| crystal | space group | system | method | remark | result | expt. |
|---|---|---|---|---|---|---|
| monoclinic Tl3YS3 | P21/m | - | r2SCAN+rVV10 | - | nearest-neighbour bond length d(Y–S) 2.72 Å; nearest-neighbour bond length d(Tl–S) 2.90 Å | - |
| orthorhombic SrFe3(PO4)3 | Imma | - | r2SCAN+U | without LO-TO splitting | highest Γ-point phonon frequency 1099 cm^-1 | - |
| monoclinic GaAl7N8 | Cm | - | r2SCAN | - | mass density 3.65 g/cm³; energy relative to the most stable decomposition products 3 meV atom⁻¹; cohesive energy per atom 5.65 eV per atom | - |
| hexagonal Sc3Zr3NiTe2 | P-62m | - | r2SCAN | - | density of states at the Fermi level with spin-orbit coupling 0.81 per eV per atom | - |
| monoclinic AgCuAuI2Br2 | C2 | superlattice with a 1 + 1 repeat | PBEsol | - | formation enthalpy -0.28 eV per atom | - |
| Rb2NaUBr6 | P21/c | - | r2SCAN+U | - | Vzz at the Rb nucleus -1.24 ×10²¹ V/m²; asymmetry parameter of the electric field gradient at Rb 0.21; absolute value of the nuclear quadrupole coupling constant of rubidium 4.01 MHz; highest zero-field quadrupole resonance frequency of the Rb nuclei 2.02 MHz; Vzz at the Na nucleus -0.135 ×10²¹ V/m²; asymmetry parameter of the electric field gradient at Na 0.87 | - |
| tetragonal BaMg6Tl2 | P4/mmm | - | r2SCAN | - | CIE L* 87; a* coordinate in CIELAB color space 4; CIELAB yellow-blue coordinate b* -2; C* 4 | - |
| ZnSe | - | H in an interstitial position, growth conditions giving the lowest defect formation energy | r2SCAN with HSE06 band edges | - | energy of defect formation with the Fermi level at the gap centre 2.05 eV | - |
| beta-MgMoO4 | C2/m | interstitial Mo | HSE06 | - | (5+/4+) thermodynamic transition level above the valence band edge 0.80 eV; (5+/4+) thermodynamic transition level below the conduction band edge 4.39 eV; (4+/3+) thermodynamic transition level above the valence band edge 1.46 eV; (4+/3+) thermodynamic transition level below the conduction band edge 3.73 eV | - |
| FeIr3 | I4/mmm | (101) surface, ending in half a plane of Fe over Ir | r2SCAN | - | E_surf 2.92 J/m2 | - |
| orthorhombic Sc5Si2Te2 | Cmce | - | r2SCAN | - | number of electrons in occupied 5p states per Te atom 4.6; occupied Te 5p band center relative to the Fermi level -4.39 eV | - |
| trigonal RbAu3Se2 | P-3m1 | - | r2SCAN+rVV10 | - | E_above_hull 24 meV atom⁻¹; cohesive energy per atom 3.38 eV per atom; mass density 8.30 g/cm³; SOC-corrected formation energy -0.417 eV per atom | - |
| vacancy-ordered double perovskite Cs2WCl6 | Fm-3m | - | r2SCAN+U+rVV10 | - | formation enthalpy -1.74 eV per atom | formation enthalpy -1446 kJ/mol (298 K, combustion calorimetry) |
| tetragonal Sc4AsS3 | I4/mmm | - | r2SCAN | - | intraband plasma energy at the r2SCAN level 5.44 eV; line resistivity at 8 nm linewidth and 300 K (square cross-section, r2SCAN) 35.7 μΩ·cm; Ziman resistivity ρe-ph at T = 77 K (r²SCAN) 3.71 μΩ·cm; r2SCAN Drude scattering time τ at 300 K 6.1 fs; temperature coefficient of the phonon-limited resistivity at 300 K in r2SCAN 0.370 % per K; ratio of the largest to the smallest principal resistivity calculated with r2SCAN 1.06 | - |
| monoclinic NbRh | P21/m | (1 1 0) surface plane, 9.5 Å thick film | HSE06 | doubtful: it includes the strain energy of another functional's geometry | E_surf 2.38 J/m2 | - |
| Cr6O | P-31m | - | PBEsol | - | DOS within ~0.2 eV of EF 1.068 states/eV per atom | - |